Cl₂NpS₂ (C2/m) / r2SCAN+rVV10 / K_0 20 GPa
Hf₂Mn (I4/mmm) / DFT-PBEsol / K_0 137 GPa
AuTa₂W (Fm3̄m) / DFT-r2SCAN / K_0 235 GPa
AsPd₄Sn (P2₁/m) / DFT-r2SCAN / K_0 127 GPa